Calculated properties

r2SCAN+rVV10 shifted to the HSE06 gap predicts that YBi3S6 (P21/m) has a calculated onset above band gap of 0.36 eV, an onset of direct absorption at 10 per μm of 2.71 eV, a direct absorption at 589 nm of 0.58 per μm and an efficiency of an ideal solar cell 0.5 μm thick by direct absorption of 16.1 %.